Computed values

At the r2SCAN level, Y2Pd3PtAl2 [P3m1] shows a B0 of 117 GPa. According to HSE06, Ga2GeO5 [Pnnm, #58] (external pressure of 10 GPa) has a calculated Eg^dir of 4.768 eV. According to HSE06, ScInSe2 (scandium indium selenide) [Cm, #8] has a mean atomic volume of 25.6 Å³/atom. At the HSE06 level, monoclinic TiO [C2/m] shows a largest absolute integrated magnetization in any Ti atomic sphere of 0.60 Bohr magnetons. At the r2SCAN level, Ca2Pt2Au [Immm] shows a mean net atomic charge of Ca from Bader analysis of 1.41 e, a mean net atomic charge of Pt from Bader analysis of -1.08 e and a mean net atomic charge of Au from Bader analysis of -0.68 e. According to rev-vdW-DF2, CsTaO3 [Pm-3m] has an electron effective mass m* of 0.39 m_e. According to PBEsol, with HSE06's band energies, BaSi7P10 [P1, #1] (remark: not converged) has a momentum scattering time of holes of 13 fs, a μ(m*_DOS/m0)^(3/2) for holes of 63 cm2/V·s and an ambipolar mobility μa of 31.1 cm2/V·s. According to r2SCAN+rVV10, Pbam PbZrO3(001) on P4mm BaTiO3(100) has an interfacial work of separation of 2.49 J/m^2, a d_min (film–substrate) of 1.97 Å and a dipole potential step across the interface of -0.67 eV. According to HSE06 with spin–orbit coupling, Cd2Sn2Sb3As [C2, #5] has a ratio of electrical conductivity to relaxation time at room temperature without doping of 0.21 ×10¹⁸ per Ω m s, a ratio of electrical conductivity to relaxation time at 600 K without doping of 0.73 ×10¹⁸ per Ω m s and a ratio of electrical conductivity to relaxation time at 900 K without doping of 1.5 ×10¹⁸ per Ω m s. At the PBEsol level, the Hg_{Al} defect in Au-Ag-Al compound Au5Ag5Al2 [C2/m, #12] (site fraction 1/6) shows a substitutional energy of 0.81 eV. According to RPA@r2SCAN, LiIrSe2 (lithium iridium selenide) [P-3m1, #164] has an E_f of -0.74 eV atom⁻¹. At the r2SCAN level, Zr3PdPt2ZnIn2 [Amm2, #38] shows an interband contribution to ε2 at 0.5 eV of 22, an interband contribution to ε2 at 0.75 eV of 32, an interband contribution to ε2 at 1 eV of 24, an interband contribution to ε2 at 1.25 eV of 21, an interband contribution to ε2 at 1.5 eV of 24 and an interband contribution to ε2 at 2 eV of 27.